[r²SCAN + spin-orbit coupling] trigonal CsAu3Se2 (cesium gold selenide) (No. 164), n-type conduction: largest ratio of power factor to scattering time at room temperature with a thermopower of at least 100 μV/K in magnitude = 14 ×10¹⁰ W/(m K² s)
[r²SCAN+U] KFeInF6 (C2/c): magnetic polarization J = 0.31 T
[r2SCAN meta-GGA] monoclinic intermetallic ScPt2 (No. 12): elastic tensor component C46 = 6.0 GPa
[r2SCAN meta-GGA] rhombohedral intermetallic Zr6RhGa (No. 148): principal component of the electric field gradient at the zirconium site = 11.5 ×10²¹ V/m², η_Q(Zr) = 0.56, size of the Zr NMR quadrupolar coupling C_Q = 49.1 MHz, highest Zr NQR frequency = 14.0 MHz, principal component of the electric field gradient at the rhodium site = 3.90 ×10²¹ V/m², η_Q(Rh) = 0.00
[r2SCAN meta-GGA] rhombohedral intermetallic La3Ni2Rh7 (No. 166): La 5d contribution to N(E_F) in states per eV per La atom = 0.26, La 4f contribution to N(E_F) in states per eV per La atom = 0.049, Ni 3d contribution to N(E_F) in states per eV per Ni atom = 0.96, Rh 4d contribution to N(E_F) in states per eV per Rh atom = 0.84
[r2SCAN meta-GGA] orthorhombic V6Mo5Si (vanadium molybdenum silicide) (No. 71): V 3d contribution to N(E_F) in states per eV per V atom = 0.66, Mo 4d contribution to N(E_F) in states per eV per Mo atom = 0.34, Si 3p contribution to N(E_F) in states per eV per Si atom = 0.20
[r²SCAN+rVV10] Hf30.5Zr4.2Mg3.4O40.2N21.7 glass (remark: a learned potential made the glass): specific heat capacity in the harmonic approximation at 500 K = 0.325 kJ/(kg K), specific heat capacity in the harmonic approximation at 600 K = 0.335 kJ/(kg K)
[r²SCAN+rVV10] tetragonal Sr4PbTe5 (strontium lead telluride) (No. 139): Pb–Te nearest-neighbor distance = 3.29 angstrom, Sr–Te nearest-neighbor distance = 3.30 angstrom
[DD-RSH-CAM] baddeleyite-type hafnium(IV) oxide, C in an interstitial position (remark: further charges may be stable): no-phonon line energy for hole trapping by the defect in charge state +1 = 4.30 eV, lattice relaxation energy for hole capture by the +1 charge state = 1.84 eV, emission maximum assuming radiative hole capture by a center of charge +1 = 2.47 eV, free-to-bound emission linewidth at room temperature (hole capture in charge state +1) = 0.97 eV
[BEEF-vdW] cubic intermetallic Al2RuCu (No. 225): lowest zone-center optical phonon frequency (negative if imaginary) = 151.2 cm-1
[r²SCAN+rVV10] tetragonal intermetallic Sr2InBi5 (No. 139): D(E_F) with spin-orbit interaction = 0.64 per eV per atom
[r²SCAN+rVV10] triclinic VBr3F6 (No. 2): principal component of the electric field gradient at the vanadium site = -2.80 ×10²¹ V/m², η_Q(V) = 0.09, size of the V NMR quadrupolar coupling C_Q = 3.53 MHz, highest V NQR frequency = 0.755 MHz
[r2SCAN meta-GGA] triclinic ordered Si0.75Ge0.25O2 (No. 1): ρ_calc = 2.586 g/cc, mean NN distance = 1.623 angstrom, a = 4.995 angstrom, b-axis length = 5.027 angstrom, lattice parameter c = 8.330 angstrom, mean nearest-neighbour (NN) distance of germanium for a coordination number of 4 = 1.733 angstrom
[HSE06 + spin-orbit coupling] In2TeSe (P-6m2), electrons: (PF/τ)_max (300 K) = 1.3 ×10¹⁰ W/(m K² s), (PF/τ)_max (600 K) = 3.4 ×10¹⁰ W/(m K² s), (PF/τ)_max (900 K) = 5.8 ×10¹⁰ W/(m K² s)
[r²SCAN + spin-orbit coupling] triclinic C10H26O6P2Sn (No. 2), n-type conduction: (PF/τ)_max (300 K) = 10 ×10¹⁰ W/(m K² s), (PF/τ)_max (600 K) = 11 ×10¹⁰ W/(m K² s), (PF/τ)_max (900 K) = 11 ×10¹⁰ W/(m K² s)
[r²SCAN + spin-orbit coupling] BaSe3 (P-421m), holes (remark: The undoped crystal's own electrons and holes change the coefficient by 10 μV/K or more up to 10¹⁸ per cm³ at 900 K, and the second set's often at heavier doping and lower temperature too. Those values hang on the gap, and on giving electrons and holes the same relaxation time. r2SCAN usually makes a gap too narrow. HSE06 gives these bands a gap of 1.85 eV): thermoelectric power at 900 K and a carrier density of 1e+18 cm⁻³ = 766 μV/K, thermoelectric power at 900 K and a carrier density of 1e+19 cm⁻³ = 612 μV/K, thermoelectric power at 900 K and a carrier density of 1e+20 cm⁻³ = 415 μV/K, thermoelectric power at 900 K and a carrier density of 1e+21 cm⁻³ = 221 μV/K
[r2SCAN meta-GGA] trigonal ordered Mg0.2Zn0.8O (No. 156): electron effective mass for density of states calculations = 0.28 m_e, m*_DOS,h = 2.81 m_e, minimum energy separation to the next conduction band for states near the CBM = 0.37 eV, m*_e along the lightest axis = 0.24 m_e, largest principal value of the conduction-band effective mass tensor = 0.51 m_e, absolute CBM offset between spin channels = 0.00 eV
[vdW-DF2] orthorhombic Sn2Cd3S3Se2 (No. 44) (remark: doubtful: it includes the strain energy of another functional's geometry): E_form = -0.62 eV/atom
[r2SCAN meta-GGA] SrPdCuSi2 (I-4m2): Sr 4d contribution to N(E_F) in states per eV per Sr atom = 0.43, Pd 4d contribution to N(E_F) in states per eV per Pd atom = 0.31, Cu 3d contribution to N(E_F) in states per eV per Cu atom = 0.15, Si 3p contribution to N(E_F) in states per eV per Si atom = 0.46
[r2SCAN meta-GGA] monoclinic RbS2IO8 (No. 12) (remark: has imaginary modes; without LO-TO splitting): highest Γ-point phonon frequency = 1326 cm-1
[r²SCAN+rVV10 with HSE06 band edges] Fm-3m Co2MnSi(110)/Pnma calcium stannate (100) Schottky contact (remark: this method failed a lab check: a barrier's change between two metals on one substrate): electron injection barrier = 0.205 eV, hole injection barrier = 4.00 eV
[MACE-MPA-0 (machine-learned potential)] orthorhombic intermetallic TiV2Cr (No. 71): volume per atom = 13.7 Å³/atom
[r2SCAN meta-GGA] tetragonal intermetallic V5W11 (No. 123): mean net atomic charge of V from Bader analysis = 0.81 e, mean net atomic charge of W from Bader analysis = -0.37 e
[r2SCAN meta-GGA] monoclinic intermetallic Sr6Pd3Ag (No. 11): distance between nearest palladium atoms = 2.83 angstrom, Pd–Ag nearest-neighbor distance = 2.89 angstrom, Sr–Pd nearest-neighbor distance = 3.00 angstrom